We ran DFT (PBEsol) on AgTlTe [Cmcm] and found that its unit cell volume (12 atoms) is 318.9 Å³ and its volume per atom is 26.58 Å³. When NbTc2Si [Fm-3m] is calculated with DFT (PBE), the unit-cell volume is 234.6 Å³ and the number of atoms in the cell is 16. When La3Mg2Pd2Si4 [Immm] is calculated with r2SCAN meta-GGA, the cell volume V (22 atoms) is 485.5 Å³. We ran MACE-MPA-0 (machine-learned potential) on LaRuAsO [P4/nmm] and found that its volume of the unit cell (8 atoms) is 141.4 Å³. When PbSnI4 [Pmc21] is calculated with rev-vdW-DF2, the unit-cell volume (12 atoms) is 500.5 Å³. When HfTiW2C4 [P63mc] is calculated with r2SCAN meta-GGA, the conventional cell volume is 171.7 Å³ and the number of formula units Z is 2. When Sr2Pd4CuP3 [P-4m2] is calculated with r2SCAN meta-GGA, the unit-cell volume (10 atoms) is 179.8 Å³. We ran GFN1-xTB (tight binding) on zinc blende Si0.5Ge0.5 [F-43m] and found that its cell volume (8 atoms) is 185.2 Å³ and its volume per atom is 23.15 Å³. When (CS2)(S12) [R-3m] is calculated with r2SCAN+rVV10, the volume of the unit cell (hexagonal axes, 45 atoms) is 1141 Å³. We ran r2SCAN+U on LiMn3F7 [Cmcm] and found that its unit cell volume is 511.7 Å³ and its number of formula units Z is 4. We ran DFT (PBEsol) on Sc6Sn2O [Fm-3m] and found that its conventional cell volume (36 atoms) is 694.5 Å³. We ran SevenNet-l3i5 (machine-learned potential) on CuZr2Sb3 [P-4m2] and found that its unit cell volume is 133.9 Å³, its number of formula units Z is 1 and its volume per atom is 22.32 Å³. When Ta2VRh [P4/mmm] is calculated with DFT-LDA, the unit cell volume is 60.19 Å³ and the number of formula units Z is 1. When ScIn2Se4 [Imma] is calculated with SevenNet-l3i5 (machine-learned potential), the unit-cell volume (Z = 4) is 781.5 Å³ and the volume per atom is 27.91 Å³. We ran vdW-DF3-opt2 on TiWCoCu [Pmmm] and found that its cell volume V is 52.41 Å³ and its number of formula units Z is 1. When BaRhPt [P4122] is calculated with DFT (PBE), the unit cell volume (12 atoms) is 252.4 Å³. We ran HSE06 hybrid DFT on Fe2Ni3Pd [P4/mmm] (remark: doubtful: it relaxed to a cell whose proportions differ from the given one's by over 8%) and found that its conventional cell volume is 74.16 Å³, its number of formula units Z is 1 and its volume per atom is 12.36 Å³. We ran SevenNet-l3i5 (machine-learned potential) on LaPtO4 [P-1] and found that its unit-cell volume is 87.73 Å³ and its number of atoms in the cell is 6. We ran DFT (PBE) on Ag2SrO2 [I41/amd] and found that its cell volume (20 atoms) is 348.8 Å³. When RbAuTe [Pmma] is calculated with r2SCAN+rVV10, the unit cell volume (Z = 2) is 213.7 Å³. We ran r2SCAN meta-GGA on CuSc5Se8 [F-43m] and found that its unit-cell volume (56 atoms) is 1363 Å³. When Cd3BPO7 [Cm] is calculated with DFT (PBEsol), the unit-cell volume (Z = 4) is 631.2 Å³. We ran SevenNet-0 (machine-learned potential) on Fe2CoSn3 [Cmmm] and found that its cell volume V is 212.5 Å³, its number of atoms in the cell is 12 and its volume per atom is 17.71 Å³. We ran r2SCAN+rVV10 on CsBa2I5 [P21/c] and found that its conventional cell volume (Z = 4) is 1444 Å³. We ran r2SCAN+rVV10 on 2H-WTe2 [P63/mmc] and found that its unit cell volume (6 atoms) is 155.0 Å³ and its volume per atom is 25.84 Å³. When CaIn2O2 [Ibam] is calculated with r2SCAN meta-GGA, the conventional cell volume is 389.4 Å³ and the number of atoms in the cell is 20. When KP3I4 [P-1] is calculated with r2SCAN+rVV10, the cell volume V is 561.8 Å³ and the number of formula units Z is 2. We ran r2SCAN meta-GGA on cubic SbK3 and found that its cell volume V is 604.7 Å³, its number of formula units Z is 4 and its volume per atom is 37.79 Å³. When M-type LuTaO4 [C2/c] is calculated with DFT (PBEsol), the unit cell volume (24 atoms) is 280.9 Å³. When Hf2N2O [Cc] is calculated with DFT (PBEsol), the unit cell volume (Z = 4) is 246.0 Å³. When TiSSe [P63mc] is calculated with PBE+D3(BJ), the unit-cell volume is 118.0 Å³, the number of atoms in the cell is 6 and the volume per atom is 19.66 Å³. When cubic SrF2 [Fm-3m] is calculated with HSE06 hybrid DFT, the unit cell volume is 196.2 Å³ and the number of atoms in the cell is 12.